Simulation summary

Rb2Sr3I8 (C2/m) by diffusion Monte Carlo on cohesion (with LDA's fixed nodes, against r2SCAN) => correction by diffusion Monte Carlo to the cohesive energy 0.05 eV per atom
Ta₂Mo₂O₁₁ (R3̄m, rhombohedral) by a fit to the RPA's screening (on r2SCAN's bands) => inverse range of the screening 1.27 Å⁻¹
Ba₂CdUO₆ (Fm3̄m, cubic) by DFT-r2SCAN => mean electronic permittivity 4.34
BaYAgTe₂Se (Cmcm, orthorhombic), evaluated at temperature T = 600 K by r2SCAN+rVV10 => frequency below which heat is carried (50%) 32 cm-1, frequency below which heat is carried (90%) 89 cm-1
TlCrO₃ (Pnma, orthorhombic) by r2SCAN+U => mean spins with what they induce (Cr) 3 μB
Hf₂ZrN₄(310) surface (Fd3̄m, cubic) by DFT-r2SCAN => surface energy 1.6 J/m2
Mg3Rh4Ga (R-3m) by DFT-r2SCAN => shear modulus 75.8 GPa, Young's modulus 194 GPa, Poisson ratio 0.28, density 8.04 g/cm³, hydrostatic bulk modulus 148 GPa, universal anisotropy index 0.09
VRuRhPt (Pmmm) by DFT-r2SCAN => elastic constant (C11) 456 GPa, elastic constant (C12) 229 GPa, elastic constant (C13) 200 GPa, elastic constant (C22) 462 GPa, elastic constant (C23) 183 GPa, elastic constant (C33) 483 GPa
Sr₂Cu₃AgGe₄ (P4̄m2, tetragonal) by DFT-r2SCAN => permittivity at 633 nm (ε1) -9.7, permittivity at 633 nm (ε2) 8.5
K₂AgCuTe₂ (P6̄m2, hexagonal), barium on the potassium site (Ba_{K}), site fraction 1/8 by PET-MAD-S 1.6 (machine-learned potential) => substitution energy -1.1 eV
SnP₃/diamond (100) contact by DFT-r2SCAN => interface energy 3.35 J/m²
pyrochlore La₂Hf₂O₇ (Fd3̄m, cubic) by DFT-r2SCAN => static dielectric constant 27 [experimental value: La2Hf2O7 (pyrochlore, Fd-3m): static permittivity = 22 (298 K, approximate, 25 nm epitaxial film on Si(001), high frequency, C-V accumulation capacitance)]
IrRu3 (P63/mmc) by PET-OMAD-S (machine-learned potential) => elastic constant C44 168.8 GPa, highest zone-centre vibration of the computed cell 247.5 cm⁻¹, energy of mixing from Ru and Ir in the P63/mmc structure -55.66 meV/atom, Poisson's ratio (Hill average) 0.256, longitudinal speed of sound in a polycrystal 6.265 km/s, transverse speed of sound in a polycrystal 3.586 km/s
Ag₃CrF₇ (Cm, monoclinic) by r2SCAN+U => elastic constant (C44) 15.2 GPa, elastic constant (C55) 16.1 GPa, elastic constant (C66) 18.4 GPa, elastic constant (C15) 11.2 GPa, elastic constant (C25) -1.1 GPa, elastic constant (C35) 4.3 GPa
YbFe₂Ge₂ (I4/mmm, tetragonal), in the ferromagnetic phase by DFT-r2SCAN => lattice constant c 10.93 Å, density 8.608 g/cm³ [experimental value: YbFe2Ge2 (CeAl2Ga2 type, I4/mmm): a = 3.924, c = 10.503 Å]
bcc V by PBE+D3 => magnetic moment 0.0 μB/atom